formula  space group  functional  result
PtIn6Ga2O8  Fm-3m  GW (G₀W₀@r2SCAN)  theoretical direct band gap 1.78 eV; Z factor at the valence band edge 0.77; Z_CBM 0.81; theoretical band-gap energy (incl. SOC) 1.67 eV; theoretical E_g^dir (with SOC) 1.67 eV
orthorhombic GaSe₈Ti₂V₂  Imm2, #44  HSE06 hybrid DFT  theoretical direct band gap 1.02 eV
Sc2Te3  Fdd2  HSE06 hybrid DFT  theoretical direct band gap 0.97 eV; theoretical band-gap energy (incl. SOC) 0.72 eV; theoretical E_g^dir (with SOC) 0.73 eV
orthorhombic RbScSe₃Zn  Cmcm, #63  HSE06 hybrid DFT  theoretical direct band gap 2.65 eV; theoretical band-gap energy (incl. SOC) 2.49 eV
C13H17N7O  P-1  HSE06 hybrid DFT  theoretical direct band gap 4.08 eV; theoretical band-gap energy (incl. SOC) 4.08 eV
tetragonal FeH₇Na₃  P4₂/mnm, #136  r2SCAN meta-GGA  theoretical direct band gap 2.10 eV
monoclinic AlCl₆Rh  C2, #5  r2SCAN+rVV10  theoretical direct band gap 2.21 eV
trigonal CoF₆NaRh  P312, #149  r2SCAN+U  theoretical direct band gap 2.63 eV